{"formula": "TiIn₃₁P₃₂", "sg": "P4̄3m", "xc": "r2SCAN+rVV10", "volume of the conventional unit cell [Å³]": 1626, "number of formula units Z": 1}